When CrO(PO₄) (Pnma) (double counting: following, bands: r2scan, kelvin: 600, wavelength: 633) is calculated with r²SCAN+DMFT at 600 K with no U on the anions, the DMFT-calculated reflectivity R at λ = 633 nm is 15 %, the α(633 nm) from DMFT is 1.9 per μm, the photon energy at α = 5 × 10⁴ cm⁻¹ for an insulator in DMFT is 2.6 eV and the DMFT-calculated solar absorptivity of the insulator at a film thickness of 200 nm is 42 %.